PBEsol+DMFT gives RuRhCo4 (C2/m) a Sommerfeld parameter γ of 135.66 mJ/(mol K²).